Calculated properties

| Crystal | Space group | Case | Theory | Remark | Result |
|---|---|---|---|---|---|
| CuPdLaP₂ | I4̄m2 | - | r2SCAN meta-GGA | - | La-5d N(E_F) per eV per La atom 0.46; La-4f N(E_F) per eV per La atom 0.12; Pd-4d N(E_F) per eV per Pd atom 0.18; Cu-3d N(E_F) per eV per Cu atom 0.073; P-3p N(E_F) per eV per P atom 0.23 |
| TiV5Ga2 | P-4m2 | - | r2SCAN meta-GGA | - | plasma frequency 2.33 eV; rms electron group velocity at E_F 1.80 ×10⁵ m/s; ρλ 17.6 ×10⁻¹⁶ Ω m²; lowest free-carrier plasma energy 2.23 eV; max. plasma freq. 2.54 eV; resistivity × MFP along the best axis 16.2 ×10⁻¹⁶ Ω m² |
| CdLiCsS₂ | I4̄m2 | - | DFT (PBEsol) | - | static k value 10.5 |
| C₆H₆N₂OS₂ | P2₁ | - | r2SCAN+rVV10 | - | electron effective mass m_n* (density of states) 9.5 m0; effective DOS N_c (T = 300 K) 7.4e+20 cm⁻³; E_CB2 − E_CB1 0.13 eV; hole mass 8.4 m0; valence-band density-of-states effective mass 7.0 m0; effective DOS N_v (T = 300 K) 4.6e+20 cm⁻³ |
| PtPd₂Sr | R3̄m | - | r2SCAN meta-GGA | - | electric field gradient V_zz at Pd -7.14 ×10²¹ V/m²; magnitude of the Pd quadrupole coupling constant 114 MHz; highest Pd NQR frequency 34.0 MHz |
| palladium selenite | P2₁/m | O vacancy defect, 4f position, fractional coordinates 0.3, 0.54, 0.29 | r2SCAN+rVV10 with HSE06 band edges | - | (0/-) defect level above the top of the valence band 2.36 eV; (0/-) defect level below the bottom of the conduction band 0.48 eV |
| SnAlV₄ | Cmmm | - | r2SCAN meta-GGA | - | interband contribution to ε_2 at 3 eV 24; interband contribution to ε_2 at 5 eV 8.8 |
| Zn₂CuTi₃ | P4/mmm | - | PET-OMat-S (machine-learned potential) | without LO-TO splitting | highest phonon wavenumber at q = 0 (without LO–TO splitting) 233 cm⁻¹ |